First-principles data

Calculations on Sc6GeP2Te3 (space group C2/m) with r2SCAN yield a states at the Fermi level per eV per atom of its element (Sc 3d) of 0.66, a states at the Fermi level per eV per atom of its element (Ge 4s) of 0.003, a states at the Fermi level per eV per atom of its element (Ge 4p) of 0.099, a states at the Fermi level per eV per atom of its element (P 3p) of 0.042, a states at the Fermi level per eV per atom of its element (Te 5s) of 0.002 and a states at the Fermi level per eV per atom of its element (Te 5p) of 0.074.

Calculations on Ni4Al11 (space group P-1) with r2SCAN yield a states at the Fermi level per eV per atom of its element (Ni 3d) of 0.33 and a states at the Fermi level per eV per atom of its element (Al 3p) of 0.19.

Calculations on Mn5Sn7 (space group I4mm) with r2SCAN yield a states at the Fermi level per eV per atom of its element (Mn 3d) of 0.64, a states at the Fermi level per eV per atom of its element (Sn 5s) of 0.052 and a states at the Fermi level per eV per atom of its element (Sn 5p) of 0.28.

Calculations on orthorhombic Ba-Pt-Al compound BaPt$_{2}$Al$_{3}$ (space group Cmcm) with r2SCAN yield a states at the Fermi level per eV per atom of its element (Ba 5d) of 0.48, a states at the Fermi level per eV per atom of its element (Pt 5d) of 0.21 and a states at the Fermi level per eV per atom of its element (Al 3p) of 0.31.

Calculations on monoclinic Ba-Sr-Ag compound Ba$_{5}$SrAg$_{3}$ (space group C2/m) with r2SCAN yield a states at the Fermi level per eV per atom of its element (Ba 5d) of 1.20, a states at the Fermi level per eV per atom of its element (Sr 4d) of 0.80 and a states at the Fermi level per eV per atom of its element (Ag 4d) of 0.033.

Calculations on NiRh6Ir5 (space group Cmmm) with r2SCAN yield a states at the Fermi level per eV per atom of its element (Ni 3d) of 1.10, a states at the Fermi level per eV per atom of its element (Rh 4d) of 0.96 and a states at the Fermi level per eV per atom of its element (Ir 5d) of 0.97.

With r2SCAN, we obtain for orthorhombic SrLaAu$_{2}$Ge$_{2}$ (strontium lanthanum gold germanide) (space group Imm2) a states at the Fermi level per eV per atom of its element (Sr 4d) of 0.37, a states at the Fermi level per eV per atom of its element (La 5d) of 0.72, a states at the Fermi level per eV per atom of its element (La 4f) of 0.088, a states at the Fermi level per eV per atom of its element (Au 5d) of 0.12, a states at the Fermi level per eV per atom of its element (Ge 4s) of 0.014 and a states at the Fermi level per eV per atom of its element (Ge 4p) of 0.68.

With r2SCAN, we obtain for ZrAl (space group P4/mmm) a states at the Fermi level per eV per atom of its element (Zr 4d) of 1.01 and a states at the Fermi level per eV per atom of its element (Al 3p) of 0.24.

Calculations on hexagonal Ho-Co-In compound Ho$_{8}$CoIn$_{3}$ (space group P6$_{3}$mc) with r2SCAN yield a states at the Fermi level per eV per atom of its element (Ho 5d) of 0.078, a states at the Fermi level per eV per atom of its element (Co 3d) of 0.044, a states at the Fermi level per eV per atom of its element (In 5s) of 0.003 and a states at the Fermi level per eV per atom of its element (In 5p) of 0.040.

With r2SCAN+U, we obtain for orthorhombic MnCr$_{2}$MoO$_{8}$ (manganese chromium molybdenum oxide) (space group Cmmm) a states at the Fermi level per eV per atom of its element (Mn 3d) of 0.085, a states at the Fermi level per eV per atom of its element (Cr 3d) of 0.58, a states at the Fermi level per eV per atom of its element (Mo 4d) of 0.29 and a states at the Fermi level per eV per atom of its element (O 2p) of 0.20.

Calculations on TaCo4Al3 (space group I4/mmm) with r2SCAN yield a states at the Fermi level per eV per atom of its element (Ta 5d) of 0.30, a states at the Fermi level per eV per atom of its element (Co 3d) of 0.27 and a states at the Fermi level per eV per atom of its element (Al 3p) of 0.12.

Calculations on monoclinic Pd-Au-Al compound Pd$_{3}$AuAl$_{2}$ (space group P2$_{1}$/m) with r2SCAN yield a states at the Fermi level per eV per atom of its element (Pd 4d) of 0.14, a states at the Fermi level per eV per atom of its element (Au 5d) of 0.069 and a states at the Fermi level per eV per atom of its element (Al 3p) of 0.27.

Calculations on hexagonal Zr$_{2}$CoPTe (space group P6$_{3}$/mmc) with r2SCAN yield a states at the Fermi level per eV per atom of its element (Zr 4d) of 0.54, a states at the Fermi level per eV per atom of its element (Co 3d) of 0.44, a states at the Fermi level per eV per atom of its element (P 3p) of 0.050, a states at the Fermi level per eV per atom of its element (Te 5s) of 0.004 and a states at the Fermi level per eV per atom of its element (Te 5p) of 0.077.

Calculations on rhombohedral PdTi$_{3}$S$_{6}$ (palladium titanium sulfide) (space group R$\bar{3}$) with r2SCAN yield a states at the Fermi level per eV per atom of its element (Pd 4d) of 0.46, a states at the Fermi level per eV per atom of its element (Ti 3d) of 0.38 and a states at the Fermi level per eV per atom of its element (S 3p) of 0.12.

With r2SCAN, we obtain for tetragonal TiCuGaGe (titanium copper gallium germanide) (space group P4/nmm) a states at the Fermi level per eV per atom of its element (Ti 3d) of 1.31, a states at the Fermi level per eV per atom of its element (Cu 3d) of 0.14, a states at the Fermi level per eV per atom of its element (Ga 4s) of 0.033, a states at the Fermi level per eV per atom of its element (Ga 4p) of 0.29, a states at the Fermi level per eV per atom of its element (Ge 4s) of 0.037 and a states at the Fermi level per eV per atom of its element (Ge 4p) of 0.15.

With r2SCAN, we obtain for hexagonal Hf-Ni compound HfNi$_{3}$ (space group P6$_{3}$/mmc) a states at the Fermi level per eV per atom of its element (Hf 5d) of 0.11 and a states at the Fermi level per eV per atom of its element (Ni 3d) of 0.24.

With r2SCAN+rVV10, we obtain for trigonal W$_{2}$MoTe$_{4}$S$_{2}$ (space group P3m1) a states at the Fermi level per eV per atom of its element (W 5d) of 0.13, a states at the Fermi level per eV per atom of its element (Mo 4d) of 0.085, a states at the Fermi level per eV per atom of its element (Te 5s) of 0.00, a states at the Fermi level per eV per atom of its element (Te 5p) of 0.032 and a states at the Fermi level per eV per atom of its element (S 3p) of 0.003.

With r2SCAN, we obtain for Zr6Fe7Al16 (space group Fm-3m) a states at the Fermi level per eV per atom of its element (Zr 4d) of 0.77, a states at the Fermi level per eV per atom of its element (Fe 3d) of 0.75 and a states at the Fermi level per eV per atom of its element (Al 3p) of 0.18.

Calculations on orthorhombic Ca-Cu-In compound CaCu$_{6}$In$_{6}$ (space group Immm) with r2SCAN yield a states at the Fermi level per eV per atom of its element (Ca 3d) of 0.48, a states at the Fermi level per eV per atom of its element (Cu 3d) of 0.088, a states at the Fermi level per eV per atom of its element (In 5s) of 0.057 and a states at the Fermi level per eV per atom of its element (In 5p) of 0.33.

With r2SCAN, we obtain for Hf2TaC2 (space group C2/c) a states at the Fermi level per eV per atom of its element (Hf 5d) of 0.41, a states at the Fermi level per eV per atom of its element (Ta 5d) of 0.51 and a states at the Fermi level per eV per atom of its element (C 2p) of 0.091.

Calculations on rhombohedral Ba$_{2}$Pd$_{6}$SbP (space group R$\bar{3}$m) with r2SCAN yield a states at the Fermi level per eV per atom of its element (Ba 5d) of 0.34, a states at the Fermi level per eV per atom of its element (Pd 4d) of 0.37, a states at the Fermi level per eV per atom of its element (Sb 5s) of 0.028, a states at the Fermi level per eV per atom of its element (Sb 5p) of 0.95 and a states at the Fermi level per eV per atom of its element (P 3p) of 0.39.

With r2SCAN, we obtain for hexagonal lanthanum trialuminide (space group P6$_{3}$/mmc) a states at the Fermi level per eV per atom of its element (La 5d) of 0.63, a states at the Fermi level per eV per atom of its element (La 4f) of 0.13 and a states at the Fermi level per eV per atom of its element (Al 3p) of 0.25.

Calculations on RhBiSb (space group P21/c) with r2SCAN yield a states at the Fermi level per eV per atom of its element (Rh 4d) of 0.14, a states at the Fermi level per eV per atom of its element (Bi 6s) of 0.012, a states at the Fermi level per eV per atom of its element (Bi 6p) of 0.10, a states at the Fermi level per eV per atom of its element (Sb 5s) of 0.020 and a states at the Fermi level per eV per atom of its element (Sb 5p) of 0.089.

Calculations on hexagonal Y-Mg-Rh-Ga compound Y$_{3}$Mg$_{3}$RhGa$_{2}$ (space group P$\bar{6}$2m) with r2SCAN yield a states at the Fermi level per eV per atom of its element (Y 4d) of 1.12, a states at the Fermi level per eV per atom of its element (Rh 4d) of 0.38, a states at the Fermi level per eV per atom of its element (Ga 4s) of 0.014 and a states at the Fermi level per eV per atom of its element (Ga 4p) of 0.62.